Simulation summary

Os₂NiKO₈ (C2/m) was studied in r2SCAN+U, where its Os–O nearest-neighbor distance equals 1.76 Å, its Ni–O nearest-neighbor distance equals 1.95 Å and its K–O nearest-neighbor distance equals 2.63 Å.

Within r²SCAN, Ti₄CN₃ (Pm-3m) is found to have a Ti–C nearest-neighbor distance of 2.13 Å and a Ti–N nearest-neighbor distance of 2.13 Å.

Within r2SCAN+U, VNiMg₃₀O₃₂ (P4/mmm) is found to have a Mg–O nearest-neighbor distance of 2.07 Å, a Ni–O nearest-neighbor distance of 2.07 Å and a V–O nearest-neighbor distance of 2.13 Å.

Within r²SCAN, Au₂Ag₂CaBa (P-3m1) is found to have an Ag–Au nearest-neighbor distance of 2.76 Å, a Ca–Ag nearest-neighbor distance of 3.16 Å and a Ba–Au nearest-neighbor distance of 3.58 Å.

Sr2Zr3O8 (C2/m) was studied in r²SCAN, where its Zr–O nearest-neighbor distance equals 2.05 Å and its Sr–O nearest-neighbor distance equals 2.47 Å.

Zr3Co8Ga (R3m) was studied in r²SCAN, where its smallest cobalt–cobalt separation d_min equals 2.41 Å, its Zr–Co nearest-neighbor distance equals 2.75 Å and its Co–Ga nearest-neighbor distance equals 2.76 Å.

Mg₃P₂O₈-III was studied in r²SCAN, where its P–O nearest-neighbor distance equals 1.52 Å and its Mg–O nearest-neighbor distance equals 1.95 Å.

Within r²SCAN, GaAgP₂O₇ (P2₁/c) is found to have a P–O nearest-neighbor distance of 1.49 Å, a Ga–O nearest-neighbor distance of 1.90 Å and an Ag–O nearest-neighbor distance of 2.40 Å.

Within r²SCAN, Ir₂MgY₂ (C2/c) is found to have a smallest iridium–iridium separation d_min of 2.55 Å, a Mg–Ir nearest-neighbor distance of 2.68 Å and an Y–Ir nearest-neighbor distance of 2.90 Å.

Al₂₄Zn₃O₄₀ (Cm) was studied in r²SCAN, where its Al–O nearest-neighbor distance equals 1.74 Å and its Zn–O nearest-neighbor distance equals 1.87 Å.

Within r²SCAN, Ga₃RhZr₃Ge₂ (P-62m) is found to have a Rh–Ga nearest-neighbor distance of 2.55 Å, a Ga–Ge nearest-neighbor distance of 2.61 Å and a Zr–Rh nearest-neighbor distance of 2.82 Å.

K2ZnCr4O14·2H2O (P-1) was studied in r²SCAN, where its O–H nearest-neighbor distance equals 0.98 Å, its Cr–O nearest-neighbor distance equals 1.59 Å, its Zn–O nearest-neighbor distance equals 2.05 Å and its K–O nearest-neighbor distance equals 2.76 Å.